Simulation summary

Task: estimate the PBE result for wurtzite GaN (+3.6% [0001]/[11-20] shear strain).
Answer: lowest optical phonon at the zone centre (negative if imaginary) 137.6 cm⁻¹, mean electronic relative permittivity 6.002 and long-wavelength refractive index (mean over directions) 2.450
Experiment gives unstrained GaN (wurtzite, P63mc) an electronic permittivity of 5.2 (averaged over three Cartesian directions) and a refractive index of 2.33 (visible range).

Q: What does PBEsol give for ordered Ta$_{0.5}$Nb$_{0.5}$P (space group P4/mmm)?
A: The lowest optical phonon at the zone centre (negative if imaginary) is -136.5 cm⁻¹.

Task: estimate the PBEsol result for Ti2IrAl (space group P4/mmm).
Answer: lowest optical phonon at the zone centre (negative if imaginary) 129.5 cm⁻¹

Q: What does PET-OMat-S (machine-learned potential) give for ordered Ta$_{1.5}$Nb$_{0.5}$C (space group P3m1)?
A: The lowest optical phonon at the zone centre (negative if imaginary) is 54.60 cm⁻¹.

Q: What does PBEsol give for C$_{2}$SiTi (space group R3m) ((0001) plane strained biaxially by +2%)?
A: The lowest optical phonon at the zone centre (negative if imaginary) is 174.5 cm⁻¹, the mean lattice thermal conductivity at 300 K is 96.77 W/(m K), the lattice thermal conductivity across the c axis at 300 K is 114.7 W/(m K), the lattice thermal conductivity along the c axis at 300 K is 60.93 W/(m K) and the mean lattice thermal conductivity at 300 K with a single isotope of each element is 106.5 W/(m K).

Q: What does PBEsol give for LiPZn (space group F-43m) ((001) plane strained biaxially by +1%)?
A: The lowest optical phonon at the zone centre (negative if imaginary) is 227.6 cm⁻¹, the mean electronic relative permittivity is 10.08 and the long-wavelength refractive index (mean over directions) is 3.174.

Q: What does PBE give for Co$_{2}$RuTa (space group P4/mmm)?
A: The lowest optical phonon at the zone centre (negative if imaginary) is 136.0 cm⁻¹.

Q: What does LDA+U give for O$_{6}$Pb$_{2}$TiZr (space group Pmm2)?
A: The lowest optical phonon at the zone centre (negative if imaginary) is 20.72 cm⁻¹.